orthorhombic Al<sub>5</sub>InY<sub>6</sub> (space group Immm) | r²SCAN | avg. Bader charge (Y) 1.35 e | avg. Bader charge (In) -1.35 e | avg. Bader charge (Al) -1.35 e
monoclinic S<sub>3</sub>Te<sub>2</sub>Zn<sub>5</sub> (space group C2) | r²SCAN | cell parameter a 12.67 Å | unit-cell edge length b 5.674 Å | cell parameter along the c axis 8.970 Å | mass density 4.935 g cm⁻³ | mean nearest-neighbour (NN) spacing 2.403 Å | conventional unit-cell parameter β 134.9 degrees
tetragonal AgCeNSe (space group P4/nmm) | r²SCAN+SOC | r2SCAN band gap with spin-orbit coupling 0.67 eV
tetragonal CuGa<sub>2</sub>Li<sub>4</sub>Zn (space group P-4m2) | r²SCAN | Bader volume averaged over Li sites 3.5 Å^3 | Bader volume averaged over Cu sites 21.5 Å^3 | Bader volume averaged over Zn sites 22.9 Å^3 | Bader volume averaged over Ga sites 25.7 Å^3
monoclinic AsGe<sub>4</sub>Sb<sub>3</sub>Sr<sub>2</sub> (space group Cm) | HSE | calculated min. direct gap 0.507 eV | directional harmonic mean hole mass ⟨1/m<sub>h</sub>*⟩⁻¹ 0.560 m0
trigonal BaCl<sub>6</sub>NaU (space group P-31c) | r²SCAN+U shifted to the HSE06 gap | static refractive index n(0) 1.68 | electronic contribution to the dielectric constant 2.81 | index of refraction at 589 nm 1.71 | long-wavelength refractive-index anisotropy 0.010 | 589 nm birefringence 0.010 | Abbe no. 24
rhombohedral Co<sub>7</sub>Ni<sub>2</sub>Y<sub>3</sub> (space group R-3m) | SevenNet-0 (machine-learned potential) | c<sub>44</sub> 38.19 GPa | Poisson's ratio (Voigt–Reuss–Hill average) 0.365 | longitudinal sound speed in the polycrystalline material 4.747 km s⁻¹ | aggregate shear-wave velocity V<sub>S</sub> 2.186 km s⁻¹ | elastic Debye temperature θ<sub>D</sub> 300.6 K
monoclinic Al<sub>2</sub>MgS<sub>3</sub>Se (space group Cm) | r²SCAN+D3(BJ)-ATM | total (electronic + ionic) dielectric constant 7.0
Ba2LaRuO6 (space group R-3) | HSE | electronic contribution to the dielectric constant 4.99 | refraction index 2.23 | optical birefringence 0.007 | reflectivity below the band gap 0.146 | high-frequency polarizability α<sub>∞</sub> 21.4 Å³ per formula unit
trigonal C<sub>3</sub>HfZr<sub>2</sub> (space group P-3m1) | r²SCAN | mass density 8.53 g cm⁻³ | E<sub>hull</sub> (compound itself excluded from the hull) 3 meV/atom | energy of cohesion 7.80 eV per atom | Fermi-level density of states 0.13 per eV per atom
orthorhombic CuIr<sub>2</sub>Zn<sub>3</sub> (space group Cmmm) | GGA-PBEsol | elastic Debye temperature θ<sub>D</sub> 328.9 K
monoclinic CdSe<sub>3</sub>Zn<sub>2</sub>(010) surface (space group Cc), CdZnSe termination above Se, from the bulk band edges | HSE | VBM depth below vacuum 6.27 eV